1. AgPt2CoAl4 (Cmmm, No. 65): PBEsol+DMFT maximum long-time d-shell magnetic moment in the paramagnetic phase 0.327 Bohr magnetons, largest equal-time local magnetic moment of any d shell 1.378 Bohr magnetons, mass enhancement m*/m 1.306
2. VSn2 (I4/mcm, No. 140): PBEsol+DMFT maximum long-time d-shell magnetic moment in the paramagnetic phase 0.620 Bohr magnetons, largest equal-time local magnetic moment of any d shell 2.009 Bohr magnetons, mass enhancement m*/m 1.558
3. (1 0 1)-oriented Pt4NiAg surface (P4/mmm, No. 123), 10.7 Å film: PBEsol+DMFT maximum long-time d-shell magnetic moment in the paramagnetic phase 0.763 Bohr magnetons, largest equal-time local magnetic moment of any d shell 1.081 Bohr magnetons
4. Fe2BiSbO8 (Immm, No. 71): PBEsol+DMFT maximum long-time d-shell magnetic moment in the paramagnetic phase 4.699 Bohr magnetons, largest equal-time local magnetic moment of any d shell 4.728 Bohr magnetons
5. WTiO4, (110) film, about 7 Å thick ({100} on the underlying tetragonal axes): PBEsol+DMFT maximum long-time d-shell magnetic moment in the paramagnetic phase 0.101 Bohr magnetons, largest equal-time local magnetic moment of any d shell 1.285 Bohr magnetons
6. CoPd2Ni2 (I4mm, No. 107): PBEsol+DMFT maximum long-time d-shell magnetic moment in the paramagnetic phase 1.634 Bohr magnetons, largest equal-time local magnetic moment of any d shell 1.899 Bohr magnetons
7. C40 titanium disilicide, at 4.5 GPa: PBEsol+DMFT maximum long-time d-shell magnetic moment in the paramagnetic phase 0.082 Bohr magnetons, largest equal-time local magnetic moment of any d shell 1.639 Bohr magnetons, mass enhancement m*/m 1.092
8. ordered Hf0.5Zr0.5Cr2 (P-3m1, No. 164): PBEsol+DMFT maximum long-time d-shell magnetic moment in the paramagnetic phase 0.260 Bohr magnetons, largest equal-time local magnetic moment of any d shell 2.077 Bohr magnetons, mass enhancement m*/m 1.294
9. MnGa4 (Im-3m, No. 229), at 8 GPa: PBEsol+DMFT maximum long-time d-shell magnetic moment in the paramagnetic phase 0.566 Bohr magnetons, largest equal-time local magnetic moment of any d shell 1.936 Bohr magnetons, mass enhancement m*/m 1.596
10. Mn3Al2Ge (Cmmm, No. 65): PBEsol+DMFT maximum long-time d-shell magnetic moment in the paramagnetic phase 2.246 Bohr magnetons, largest equal-time local magnetic moment of any d shell 2.753 Bohr magnetons
11. Co3Pt2Cu3 (Pmmm): PBEsol+DMFT maximum long-time d-shell magnetic moment in the paramagnetic phase 1.611 Bohr magnetons, largest equal-time local magnetic moment of any d shell 1.863 Bohr magnetons
12. LiFeF4 (Cmmm), +1.6% uniaxial strain along [100], other dimensions held: PBEsol+DMFT maximum long-time d-shell magnetic moment in the paramagnetic phase 4.809 Bohr magnetons, largest equal-time local magnetic moment of any d shell 4.827 Bohr magnetons
13. Pt7Ni (Fm-3m, No. 225), +2% biaxial strain in the (001) plane, other dimensions held: PBEsol+DMFT maximum long-time d-shell magnetic moment in the paramagnetic phase 0.838 Bohr magnetons, largest equal-time local magnetic moment of any d shell 1.060 Bohr magnetons
14. (1 1 0)-oriented Hf2ZrCoCu2Al3 surface (Amm2, No. 38), 3.7 Å film: PBEsol+DMFT maximum long-time d-shell magnetic moment in the paramagnetic phase 0.072 Bohr magnetons, largest equal-time local magnetic moment of any d shell 1.418 Bohr magnetons
15. La2Fe2O3S2 (I4/mmm, No. 139), +2.4% uniaxial strain along [110], other dimensions held: PBEsol+DMFT maximum long-time d-shell magnetic moment in the paramagnetic phase 3.794 Bohr magnetons, largest equal-time local magnetic moment of any d shell 3.824 Bohr magnetons
16. Y3Fe2Ge7 (P2/m, No. 10), neutral vacant Fe site (VFe), 24-atom cell: PBEsol+DMFT maximum long-time d-shell magnetic moment in the paramagnetic phase 0.514 Bohr magnetons, largest equal-time local magnetic moment of any d shell 1.797 Bohr magnetons